Simulation summary

formula, symmetry, system, functional, remark, result
rhombohedral In4Au2Ni, R-3m, -, SevenNet-0 (machine-learned potential), -, softest optical mode frequency at q = 0 (negative if unstable) 44.47 cm^-1
Mg3Cu2, P-3m1, -, PET-MAD-S 1.6 (machine-learned potential), -, softest optical mode frequency at q = 0 (negative if unstable) 116.8 cm^-1
cubic Ni4RhTa, F-43m, -1.5% (001) biaxial strain, DFT (r2SCAN), -, softest optical mode frequency at q = 0 (negative if unstable) 119.8 cm^-1
trigonal Bi4As2Se3, P-3m1, -, PET-MAD-S 1.6+D3(BJ) (machine-learned potential), -, softest optical mode frequency at q = 0 (negative if unstable) 21.68 cm^-1
trigonal Cs6Te2SeS, P3, cell parameters taken from Fr6Te2SeS, DFT (r2SCAN), -, "softest optical mode frequency at q = 0 (negative if unstable) 36.84 cm^-1; average electronic part of the relative permittivity 3.560; n_avg (long-wavelength limit, mean over directions) 1.887; signed birefringence (n_ε − n_ω) 0.028"
cubic Pt3Hf, Pm-3m, cell parameters taken from VPt3, MACE-MPA-0 (machine-learned potential), -, softest optical mode frequency at q = 0 (negative if unstable) 146.8 cm^-1
D019 SnMn3, -, -, hybrid DFT (HSE06), -, softest optical mode frequency at q = 0 (negative if unstable) 96.29 cm^-1
tetragonal Al3MoSc4, I4/mmm, -, DFT (PBEsol), -, softest optical mode frequency at q = 0 (negative if unstable) 105.5 cm^-1; phonon-limited basal-plane resistivity at room temperature 37.38 micro-ohm cm; phonon-induced electrical resistivity in the c direction at room temperature 28.13 micro-ohm cm; λ 0.213; electron mean free path at room temperature 7.844 nm
orthorhombic SnZn2CdSr, Imm2, -, PET-MAD-S 1.6 (machine-learned potential), -, softest optical mode frequency at q = 0 (negative if unstable) 43.58 cm^-1
orthorhombic Rh5Ta3, Cmmm, "+1.6% (001) biaxial strain, out-of-plane dimension fixed", DFT (PBEsol), -, softest optical mode frequency at q = 0 (negative if unstable) 95.88 cm^-1
tetragonal GaIr2TiLa, I-4m2, -, DFT (PBEsol), -, softest optical mode frequency at q = 0 (negative if unstable) 84.52 cm^-1; phonon-limited basal-plane resistivity at room temperature 53.31 micro-ohm cm; phonon-induced electrical resistivity in the c direction at room temperature 124.8 micro-ohm cm; λ 0.646; electron mean free path at room temperature 2.390 nm
tetragonal ZnRu3, I4/mmm, -, PET-OMat-S (machine-learned potential), -, softest optical mode frequency at q = 0 (negative if unstable) 97.57 cm^-1
cubic Co3Si, Fm-3m, -, optB88-vdW, -, softest optical mode frequency at q = 0 (negative if unstable) 238.9 cm^-1
hexagonal SnTi2, P6_3/mmc, P = 12 GPa, hybrid DFT (HSE06), -, softest optical mode frequency at q = 0 (negative if unstable) 98.38 cm^-1
tetragonal AlZr2, I4/mcm, -, PET-OMat-S (machine-learned potential), -, softest optical mode frequency at q = 0 (negative if unstable) 79.45 cm^-1
orthorhombic Al3NbTi2, Cmmm, -, PET-OMAD-S (machine-learned potential), -, softest optical mode frequency at q = 0 (negative if unstable) 203.7 cm^-1
ScZrTi2P2, I4mm, -, PET-OMat-S (machine-learned potential), -, softest optical mode frequency at q = 0 (negative if unstable) 161.7 cm^-1
cubic PdPtCa2, Fm-3m, -, DFT (r2SCAN), -, softest optical mode frequency at q = 0 (negative if unstable) 68.98 cm^-1
NiCuAl, Cmcm, -1.2% biaxial strain in the (010) plane, PET-OMat-S (machine-learned potential), -, softest optical mode frequency at q = 0 (negative if unstable) 65.88 cm^-1
hexagonal ZrN, P-62m, -, DFT (PBEsol), -, softest optical mode frequency at q = 0 (negative if unstable) 144.0 cm^-1
Ta5Mo3, Im-3m, -, MACE-MPA-0 (machine-learned potential), -, softest optical mode frequency at q = 0 (negative if unstable) 119.5 cm^-1
hexagonal Sn2MgFe3, P6/mmm, -, hybrid DFT (HSE06), doubtful, softest optical mode frequency at q = 0 (negative if unstable) -61.78 cm^-1
rhombohedral Mg2Ti3, R-3m, -, PET-OMat-S (machine-learned potential), -, softest optical mode frequency at q = 0 (negative if unstable) 143.9 cm^-1
cubic TiCu3LiTe4, P-43m, +4.5% (111) biaxial strain, DFT (r2SCAN), -, "softest optical mode frequency at q = 0 (negative if unstable) 59.71 cm^-1; average electronic part of the relative permittivity 8.177; n_avg (long-wavelength limit, mean over directions) 2.860"
tetragonal Zn4Ag5Ta, P4/mmm, -, DFT (PBEsol), -, softest optical mode frequency at q = 0 (negative if unstable) 40.30 cm^-1
tetragonal PtRu, P4/mmm, cell parameters taken from FePt, hybrid DFT (HSE06), -, softest optical mode frequency at q = 0 (negative if unstable) 172.4 cm^-1
Cs2NaScH6, Fm-3m, -, DFT (r2SCAN), -, "softest optical mode frequency at q = 0 (negative if unstable) 70.03 cm^-1; average electronic part of the relative permittivity 3.264; n_avg (long-wavelength limit, mean over directions) 1.806; signed birefringence (n_ε − n_ω) 0.000"
tetragonal Ru3Ti2Ta, P4/mmm, -, DFT (PBEsol), -, softest optical mode frequency at q = 0 (negative if unstable) 94.85 cm^-1
β-SrHN, -, -, r²SCAN+D3(BJ), -, "softest optical mode frequency at q = 0 (negative if unstable) 87.14 cm^-1; average electronic part of the relative permittivity 4.299; n_avg (long-wavelength limit, mean over directions) 2.073"
orthorhombic MoCoTi, Imma, -, DFT (r2SCAN), -, softest optical mode frequency at q = 0 (negative if unstable) 60.46 cm^-1
orthorhombic MoVTi2N2, Imm2, uniaxial [001] strain of -1%, DFT (PBEsol), -, softest optical mode frequency at q = 0 (negative if unstable) 161.7 cm^-1
Na2HgTe2, I4/mmm, -, r²SCAN+D3(BJ), -, "softest optical mode frequency at q = 0 (negative if unstable) -25.73 cm^-1; average electronic part of the relative permittivity 4.774; n_avg (long-wavelength limit, mean over directions) 2.185"